Calculated properties

Ag2I6Te (P-31m) by r2SCAN+D3(BJ) -> lowest optical phonon at the zone centre (negative if imaginary) 18.02 cm⁻¹
C26Si74 glass (2.487 g/cm3) by r2SCAN+rVV10 (remark: a learned potential made the glass) -> Young's modulus 160 GPa, mean bond length 2.142 Å, formation energy 0.237 eV/atom, pressure -3.8 GPa
WSeTe/Mo0.25W0.75S2 van der Waals heterostructure by r2SCAN+rVV10 with HSE06 band edges (remark: this method failed a lab check: barrier for holes) -> hole barrier from the lower sheet into the upper -1.254 eV
Cs3F6Tb (Fm-3m) by DFT-r2SCAN -> electron density of states mass 0.48 m_e, effective density of conduction states at 300 K 8.4e+18 per cm³, distance to the next conduction band 1.25 eV, hole mass 1.4 m_e, hole density of states mass 20 m_e, effective density of valence states at 300 K 2.3e+21 per cm³
Mo3Nb4Ta2W3 (I4/mmm) by DFT-r2SCAN -> volume 16.7 Å³ per atom
WCoNi2Si5 (P3m1), (11-20) surface, 3.7 Å film by EV93 -> work function 4.25 eV
O4SeSr (Cmcm) by DFT-r2SCAN -> mean phonon frequency (Sr) 133 cm-1, mean phonon frequency (Se) 339 cm-1, mean phonon frequency (O) 435 cm-1
Cr6InSi (Pm-3) by DFT-r2SCAN -> density of states within about 0.2 eV of the Fermi level 0.609 states/eV per atom